Calculated properties

ScZrInGa (P4mm)
functional: r2SCAN meta-GGA
EFG tensor eigenvalue Vzz for Sc: 0.26 ×10²¹ V/m²
EFG asymmetry parameter η at the Sc site: 0.00
absolute value of eQV_zz/h at the scandium nucleus: 1.39 MHz
highest zero-field quadrupole resonance frequency of the Sc nuclei: 0.297 MHz
EFG tensor eigenvalue Vzz for Zr: 3.29 ×10²¹ V/m²
EFG asymmetry parameter η at the Zr site: 0.00